{"compound": "B2 CdTe", "method": "PET-MAD-S 1.6 (machine-learned potential)", "unit cell volume [Å³]": 53.60, "number of atoms in the cell": 2}
{"compound": "monoclinic Fe2 Li1 O12 Rb1 Si4", "space_group": "C2, #5", "method": "r2SCAN+U", "volume of the conventional unit cell [Å³]": 452.4, "number of formula units Z": 2}
{"compound": "tetragonal Al3 La1 Pt1", "space_group": "I4mm, #107", "method": "HSE06", "unit-cell volume (10 atoms) [Å³]": 203.7}
{"compound": "cubic N3 Sc4", "space_group": "Pm-3m, #221", "method": "SCAN+rVV10", "unit cell volume (Z = 1) [Å³]": 90.93, "volume per atom [Å³]": 12.99}
{"compound": "Li2CrOCl5", "space_group": "Cm", "method": "HSE06", "volume of the conventional unit cell [Å³]": 410.8, "number of formula units Z": 2}
{"compound": "orthorhombic Al4 As1 P3", "space_group": "Amm2, #38", "method": "PET-OMat-S (machine-learned potential)", "conventional cell volume [Å³]": 344.1, "number of atoms in the cell": 16}
{"compound": "HfC", "space_group": "P63mc", "method": "LDA", "unit cell volume [Å³]": 109.9, "number of formula units Z": 4, "volume per atom [Å³]": 13.74}
{"compound": "orthorhombic Nb3 O8", "space_group": "Cmmm, #65", "method": "PBE", "cell volume (Z = 2) [Å³]": 272.8, "volume per atom [Å³]": 12.40}
{"compound": "orthorhombic B1 Ni1", "space_group": "Cmcm, #63", "method": "TM", "unit cell volume (Z = 4) [Å³]": 62.72}
{"compound": "tetragonal Al3 Co3 Ti2", "space_group": "P4mm, #99", "method": "PBEsol", "unit-cell volume (8 atoms) [Å³]": 103.9}
{"compound": "LaZnAuAg", "space_group": "R3m", "method": "mBEEF", "unit cell volume (hexagonal axes, Z = 3) [Å³]": 267.2}
{"compound": "tetragonal Ga2 Nb5 Ta1", "space_group": "P-4m2, #115", "method": "r²SCAN", "cell volume (8 atoms) [Å³]": 137.5, "volume per atom [Å³]": 17.19}